First-principles data

| compound | space group | system | method | remark | result |
|---|---|---|---|---|---|
| Ti2TaMo3 | Cmmm | - | r2SCAN | - | frequency of the lowest Γ-point optical mode (negative values denote imaginary frequencies) 119.5 cm-1 |
| MgSnF6 | C2/m | - | SevenNet-0 (machine-learned potential) | - | frequency of the lowest Γ-point optical mode (negative values denote imaginary frequencies) -39.51 cm-1 |
| monoclinic AgHfNbO5 | C2/c | in the AgHfVO5 lattice | r2SCAN | doubtful: it relaxed to a cell whose proportions differ from the given one's by over 8% | frequency of the lowest Γ-point optical mode (negative values denote imaginary frequencies) -98.14 cm-1; average high-frequency dielectric constant 4.221; directionally averaged long-wavelength refractive index 2.054 |
| Mg4SnS4Te | R3m | - | PET-OMat-S (machine-learned potential) | - | frequency of the lowest Γ-point optical mode (negative values denote imaginary frequencies) 57.11 cm-1 |
| orthorhombic Sr2Ni2Si5Ge | Amm2 | under 6 GPa | r2SCAN | - | frequency of the lowest Γ-point optical mode (negative values denote imaginary frequencies) 116.0 cm-1 |
| monoclinic TiAl7 | P2/m | - | EAM (force field) | - | frequency of the lowest Γ-point optical mode (negative values denote imaginary frequencies) 73.34 cm-1 |
| monoclinic CsSnF2Br | Cm | - | SOGGA | - | frequency of the lowest Γ-point optical mode (negative values denote imaginary frequencies) 46.37 cm-1 |
| hexagonal ScTi5 | P-62m | in the ScZr5 lattice | PET-OMAD-S (machine-learned potential) | - | frequency of the lowest Γ-point optical mode (negative values denote imaginary frequencies) -30.56 cm-1 |